Calculated properties

1. AlGa5N6 [Cm]: GFN1-xTB (tight binding) unit-cell volume 308.4 Å³, number of formula units Z 2
2. Cs4Sn3PbSb4 [P3m1]: GGA-PBEsol volume of the unit cell (12 atoms) 483.2 Å³
3. ReCoSi [Pnma]: r²SCAN unit cell volume 143.8 Å³, number of formula units Z 4
4. Ra3HgTa2O9 [P-3m1]: r²SCAN volume of the unit cell (Z = 1) 229.9 Å³
5. Cs6LiTl5Sn7 [Cm]: r²SCAN volume of the unit cell (Z = 2) 1568 Å³, volume per atom 41.27 Å³
6. Cu2In2SeSTe2 [C2]: HSE unit cell volume (16 atoms) 427.8 Å³, volume per atom 26.74 Å³
7. Rb3NaAu2Sb2 [Pm]: r²SCAN unit-cell volume 280.6 Å³, number of formula units Z 1
8. LiCuO2 [C2/m]: r2SCAN+D3(BJ)-ATM unit-cell volume 73.16 Å³, number of atoms in the cell 8
9. Rh16W7O44(ClO4) [Fmmm]: r²SCAN unit cell volume (Z = 4) 3122 Å³
10. rhodonite (MnSiO3): r2SCAN+U unit cell volume (50 atoms) 582.5 Å³
11. InYTeSe [Ima2]: SevenNet-l3i5 (machine-learned potential) conventional cell volume 484.0 Å³, number of formula units Z 4, volume per atom 30.25 Å³
12. CuAu-ordered AlGaAs2 [P-4m2]: PET-OMAD-S (machine-learned potential) conventional cell volume 91.35 Å³, number of formula units Z 1, volume per atom 22.84 Å³
13. ZrTe2 [P6_3/mmc]: PBE+D3(BJ) unit-cell volume 176.9 Å³, number of atoms in the cell 6
14. Pb2TeBr2 [R-3m]: r2SCAN+rVV10 unit cell volume (hexagonal axes) 522.1 Å³, number of atoms in the cell 15
15. Ti2In [I4/mmm]: r²SCAN conventional cell volume 111.4 Å³, number of formula units Z 2
16. PdCuSi [P4/nmm]: r²SCAN volume of the conventional unit cell 80.04 Å³, number of formula units Z 2
17. La3Au3Sb4 [I-43d]: HSE unit-cell volume (40 atoms) 1052 Å³, volume per atom 26.31 Å³
18. orthorhombic CaZrO3: r²SCAN unit cell volume (Z = 4) 258.0 Å³
19. CdI2-type SiS2: HSE06+D3(BJ) unit cell volume (3 atoms) 51.20 Å³
20. Ti [P6/mmm]: r²SCAN unit cell volume 51.01 Å³, number of atoms in the cell 3
21. Sr2CoNbO6 [Fm-3m]: r²SCAN cell volume V 467.6 Å³, number of atoms in the cell 40, volume per atom 11.69 Å³
22. HfO2 [P-3m1]: DFT-LDA unit cell volume (Z = 1) 39.78 Å³
23. MnP-type NiSi [Pnma]: MACE-MPA-0 (machine-learned potential) unit cell volume 96.61 Å³, number of atoms in the cell 8
24. Sm2ThS5 [Pnma]: r²SCAN unit cell volume 739.2 Å³, number of atoms in the cell 32